Calculated properties

R-3m SnSb₂Te₄ (0001)/Fm-3m GeTe (111); r²SCAN+rVV10 with HSE06 band edges; valence band offset Ev(SnSb₂Te₄) − Ev(GeTe) -0.34 eV; conduction band offset Ec(SnSb₂Te₄) − Ec(GeTe) -0.40 eV
orthorhombic TiOBr (titanium oxybromide) [Pmmn]; r²SCAN+U+rVV10; elastic tensor component C44 11.2 GPa; elastic tensor component C55 15.5 GPa; elastic tensor component C66 47.0 GPa
trigonal NaLaHgF₆ [P3]; r²SCAN; mean Bader effective charge QB of Na 0.91 e; mean Bader effective charge QB of La 2.37 e; mean Bader effective charge QB of Hg 1.38 e; mean Bader effective charge QB of F -0.78 e
Sr3LaNb3O12 [R3]; r²SCAN; constant-volume specific heat capacity at 298 K 0.432 kJ/(kg K)
orthorhombic La₅IrAu₂N [Cmc2₁]; r²SCAN; mean Bader basin volume V_Bader of La 25.0 Å3; mean Bader basin volume V_Bader of Ir 32.8 Å3; mean Bader basin volume V_Bader of Au 38.6 Å3; mean Bader basin volume V_Bader of N 17.0 Å3
PtP2S6 [C2], N on S's site, site 4c at 0.24 -0.0 0.76, in the growth that favours it most; r²SCAN+rVV10 with HSE06 band edges (remark: further charges may be stable); charge-state 0 formation energy (EF at the VB maximum) 3.40 eV; charge-state -1 formation energy (EF at the VB maximum) 4.41 eV
SrNi2Al9 [I41/amd]; r²SCAN; Fermi-level density of states 0.35 per eV per atom
monoclinic Cs₃Mg₂PaS₆ [C2/m]; r²SCAN+rVV10; electron DOS effective mass 22 mₑ; effective DOS Nc (T = 300 K) 2.6e+21 cm⁻³; energy difference between the first and second conduction bands 0.19 eV; hole effective mass mp* 1.7 mₑ; hole density-of-states effective mass 3.9 mₑ; valence band effective density of states Nv at 300 K 2e+20 cm⁻³